{"formula": "trigonal Ti8C3P2N3", "sg": "P-3m1", "xc": "LDA", "DOS near EF (about ±0.4 eV) [states/eV per atom]": 0.347}
{"formula": "AuInTe2", "sg": "I-42d", "xc": "SOGGA", "mean atomic volume [A^3/atom]": 32}
{"formula": "X2-yttrium monosilicate", "sg": "C2/c", "xc": "r2SCAN", "number of 4d electrons per yttrium atom in filled states": 1.1, "Y 4d-band center vs. VBM (occupied states) [eV]": -2.33, "number of 3p electrons per silicon atom in filled states": 0.9, "Si 3p-band center vs. VBM (occupied states) [eV]": -3.79, "number of 2p electrons per oxygen atom in filled states": 5.0, "O 2p-band center vs. VBM (occupied states) [eV]": -1.96}
{"formula": "monoclinic KGdGeS4", "sg": "P21", "xc": "r2SCAN+rVV10", "hole eff. mass (b direction) [m_e]": 0.32, "m* of holes at 6° from the a-axis [m_e]": 3.9, "hole mass 6° off the ab-plane normal [m_e]": 16}
{"formula": "tetragonal indium sesquitelluride (In2Te3)", "sg": "I41md", "case": "Te-site vacancy (VTe), site 8b at 0 0.24 0.23", "xc": "r2SCAN+rVV10 with HSE06 band edges", "transition level (+2/0) above Ev [eV]": 0.23, "transition level (+2/0) below Ec [eV]": 1.69, "acceptor level (0/−1) above Ev [eV]": 1.24, "acceptor level (0/−1) below Ec [eV]": 0.67, "double acceptor level (−1/−2) above Ev [eV]": 1.33, "double acceptor level (−1/−2) below Ec [eV]": 0.59}
{"formula": "monoclinic CuZn2IrO6", "sg": "P21/c", "xc": "r2SCAN+U", "Zn quadrupolar coupling constant CQ (absolute value) [MHz]": 11.6, "highest ν_NQR(Zn) [MHz]": 3.12}
{"formula": "Sr2NiAs2", "sg": "C2/m", "xc": "r2SCAN", "ρλ along the worst axis [×10⁻¹⁶ Ω m²]": 130}
{"formula": "monoclinic SrCoSeO6", "sg": "C2", "xc": "r2SCAN+U", "elastic constant C46 [GPa]": -22.5}